DFT results

orthorhombic LaAlO3 (space group Imma), temperature: 300 by DFT-PBEsol → relative contribution of four-phonon processes to the scattering of heat-carrying modes at 300 K, from the Boltzmann transport equation with the PBEsol functional 11 %, MFP above which phonons contribute half of κ_L at 300 K from the Boltzmann transport equation with PBEsol 3.9 nm